DFT results

When Ba3BiO in Pm-3m is calculated with vdW-DF3-opt1, the cell volume V is 156.9 Å³ and the number of formula units Z is 1.
We ran PBE+D3(BJ) on diaspore (AlHO2) in Pnma and found that its unit cell volume (Z = 4) is 118.0 Å³ and its volume per atom is 7.378 Å³.
When AsCuOTh in P4/nmm is calculated with DFT (PBEsol), the unit cell volume is 129.0 Å³, the number of formula units Z is 2 and the volume per atom is 16.13 Å³.
When NaS2Sm in R-3m is calculated with r2SCAN meta-GGA, the volume of the unit cell (hexagonal axes) is 284.5 Å³ and the number of atoms in the cell is 12.
When Sc3GaO4 in P21/m is calculated with r2SCAN meta-GGA, the unit cell volume is 228.6 Å³ and the number of atoms in the cell is 16.
We ran DFT (PBEsol) on HgPb5Se4Te2 in P-6m2 and found that its unit cell volume (12 atoms) is 431.4 Å³.
When BiSb3Sc4Se4 in I4mm is calculated with DFT (PBEsol), the volume of the unit cell (24 atoms) is 564.3 Å³.
When BeCuGaS4Zn in I-4 is calculated with HSE06 hybrid DFT, the conventional cell volume (Z = 2) is 285.6 Å³.
When Co2Rh4Ni5 in P-1 is calculated with HSE06 hybrid DFT (remark: doubtful), the cell volume (11 atoms) is 140.0 Å³.
We ran DFT-LDA on Lu2NO in R-3m and found that its conventional cell volume (hexagonal axes, 12 atoms) is 149.0 Å³.
We ran DFT (PBEsol) on delta-HfN and found that its unit cell volume is 91.23 Å³ and its number of atoms in the cell is 8.
We ran rev-vdW-DF2 on ZnGeN2 in P-6m2 and found that its unit cell volume (4 atoms) is 52.52 Å³.